At the r2SCAN level, the (110) surface of orthorhombic PrSiP3 [Pna2_1] (Pr termination above P, Pr, SiP, SiP2, P, Si, 4 P, P and PrP2) (remark: 4f levels left out) shows a tensile surface stress averaged over directions of 0.9 N/m. At the r2SCAN+rVV10 level, a Hf(0001) (P6_3/mmc)/Mo3B2(110) (P4/mbm) stack shows a work of separation of 6.13 J/m², a shortest distance across of 2.46 Å and a contact potential of -0.49 eV. At the r2SCAN+U level, a random alloy of BiAl0.25Fe0.75O3 [R3c] shows a mean nearest neighbour distances (Fe–O) of 2.03 Å and a mean nearest neighbour distances (Al–O) of 1.95 Å. According to r2SCAN+rVV10, a NbN(100) (Fm-3m)/GeTe(100) (Fm-3m) stack (remark: this method failed a lab check: work of separation) has a work of separation of 1.24 J/m². According to r2SCAN+rVV10, triclinic C6H7NO2 [P-1] has an electron mass (at 31° from b) of 1.4 m_e and an electron mass (at 37° from the normal to the ac plane) of 4.0 m_e. According to r2SCAN+rVV10, triclinic YVS4 [P-1] has a hole density of states mass of 4.2 m_e, an effective density of valence states at 300 K of 2.2e+20 per cm³ and a distance to the next valence band of 0.08 eV. According to r2SCAN, orthorhombic Ca3ZnAl [Cmcm] has a calculated band gap of 0.00 eV. According to r2SCAN + spin-orbit coupling, trigonal Tl2TiF6 [P-3m1] has a valence spin splitting of 0.00 meV, a valence spin splitting coefficient α of 0.00 eV Å, a conduction spin splitting of 0.00 meV and a conduction spin splitting coefficient α of 0.00 eV Å. According to r2SCAN, cubic YNi4Sn12 [Im-3] has a mean Bader charge (Y) of 1.60 e, a mean Bader charge (Ni) of -0.60 e and a mean Bader charge (Sn) of 0.07 e. At the r2SCAN + spin-orbit coupling level, CdIn4Sb4Se [R3m] (remark: The undoped crystal's own electrons and holes change the coefficient by 10 μV/K or more up to 10¹⁸ per cm³ at 300 K, up to 10¹⁹ at 600 K and up to 10²⁰ at 900 K, and the second set's often at heavier doping and lower temperature too. Those values, of which some even have their sign reversed, hang on the gap, and on giving electrons and holes the same relaxation time. r2SCAN can close a real gap. HSE06 gives these bands a gap of 0.09 eV) shows a undoped conductivity over relaxation time (300 K) of 0.48 ×10¹⁸ per Ω m s, a undoped conductivity over relaxation time (600 K) of 1.1 ×10¹⁸ per Ω m s and a undoped conductivity over relaxation time (900 K) of 1.9 ×10¹⁸ per Ω m s. At the HSE06 level, TiTaIrCo5 [Pmm2] shows a calculated band gap of 0.00 eV. According to HSE06, tetragonal RbInTe2 [I4/mcm] has a calculated least direct gap of 2.24 eV, a calculated band gap with spin-orbit coupling of 1.68 eV, a density of 5.01 g/cm³ and an energy above competing phases of -53 meV/atom. At the r2SCAN level, trigonal terbium oxyselenide [P-3m1] shows an electron mass (in the ab plane) of 0.57 m_e and an electron mass (along c) of 0.79 m_e. At the r2SCAN+rVV10 level, C7H3NO4Zn [Pna21] shows a bulk over shear modulus of 2.48, a longitudinal sound speed of 4.47 km/s, a transverse sound speed of 2.29 km/s, a mean sound speed of 2.57 km/s, a Debye temperature of 346 K and a minimum lattice thermal conductivity of 1.0 W/(m K). At the PBEsol level, Zr5Li [P4/mmm] shows a lowest optical phonon at the zone centre (negative if imaginary) of 56.90 cm⁻¹. At the PET-OMAD-S (machine-learned potential) level, trigonal TlCdSbBr6 [P312] shows a lowest optical phonon at the zone centre (negative if imaginary) of 17.68 cm⁻¹. At the r2SCAN level, hexagonal PrCuIn [P-62m] shows an electrons per atom (filled shells, In 5p) of 2.4 and a band centre from the Fermi level (filled shells, In 5p) of -2.16 eV. According to r2SCAN, Y2CoZn [P4/mmm] has a largest spin moment within a sphere of 1.52 μB. At the r2SCAN+rVV10 level, tetragonal Cs3Te22 [I4/m] shows a states at Fermi level with spin-orbit coupling of 0.28 per eV per atom. At the r2SCAN level, the 119Sn Mössbauer spectrum of orthorhombic La2Rh2Sn [Immm] shows an isomer shift against CaSnO3 or SnO2 (Sn) of 1.72 mm/s, a quadrupole splitting (Sn) of -0.22 mm/s, a field gradient Vzz (Sn) of 2.66 ×10²¹ V/m² and a field gradient's asymmetry (Sn) of 0.25. According to r2SCAN + spin-orbit coupling, electrons in monoclinic Mg2TeSe [Cm] has a Seebeck coefficient at 900 K (doping 1e+18 per cm³) of -475 μV/K, a Seebeck coefficient at 900 K (doping 1e+19 per cm³) of -286 μV/K and a Seebeck coefficient at 900 K (doping 1e+20 per cm³) of -155 μV/K. At the r2SCAN level, cubic TmNi4Cd [F-43m] shows a colour CIELAB (L*) of 83, a colour CIELAB (a*) of 0.00, a colour CIELAB (b*) of 14 and a colour CIELAB (C*) of 14. At the PET-OMat-S (machine-learned potential) level, tetragonal EuMnAlIn2 [P4/mmm] shows an energy of formation of -0.14 eV per atom. At the r2SCAN level, tetragonal FrNaF2 [P4/nmm] shows an energy above hull of 20 meV/atom, a density of 5.76 g/cm³ and a formation energy with spin-orbit coupling of -2.838 eV/atom. At the vdW-DF level, hexagonal NaAuF2 [P6_3/mmc] shows a lowest optical phonon at the zone centre (negative if imaginary) of -44.98 cm⁻¹. According to Boltzmann equation in r2SCAN, with Au's mass set to 107.9, trigonal Au2InGaO4 [P-3m1] (temperature: 300, mass of: Au, mass: 107.9) has a mean lattice thermal conductivity at 300 K by the Boltzmann equation in r2SCAN, with one element's mass changed of 14.10 W/(m K), a lattice thermal conductivity in its best direction at 300 K by the Boltzmann equation in r2SCAN, with one element's mass changed of 21.47 W/(m K), a lattice thermal conductivity in its worst direction at 300 K by the Boltzmann equation in r2SCAN, with one element's mass changed of 10.42 W/(m K), a ratio of the best direction's lattice thermal conductivity to the worst's at 300 K by the Boltzmann equation in r2SCAN, with one element's mass changed of 2.06, a mean lattice thermal conductivity with one isotope of each element at 300 K by the Boltzmann equation in r2SCAN, with one element's mass changed of 14.15 W/(m K) and a mean width of the phonons, as a share of their frequency, at 300 K by the Boltzmann equation in r2SCAN, with one element's mass changed of 2.03 %. According to r2SCAN, Er6Zn23Ge [Fm-3m] has an elastic constant (C11) of 134 GPa, an elastic constant (C12) of 65.2 GPa and an elastic constant (C44) of 57.9 GPa. At the r2SCAN level, a-Co0.82Ta0.18 (remark: a learned potential made the glass; some cells are partly ordered) shows a harmonic heat capacity (500 K) of 0.300 J/(g K) and a harmonic heat capacity (600 K) of 0.303 J/(g K). According to PET-OMat-S (machine-learned potential), rhombohedral MgGeS2 [R-3m] has a lowest optical phonon at the zone centre (negative if imaginary) of 59.03 cm⁻¹. At the r2SCAN level, tetragonal HfPo2O6 [P4_2/mnm] shows a volume of 14.5 Å³ per atom. At the HSE06 level, monoclinic K2Ge2F4ICl [Pm] shows a calculated band gap of 4.22 eV. According to HSE12s, orthorhombic BaSrAg4Ge2Si2 [Amm2] has a calculated band gap of 0.00 eV.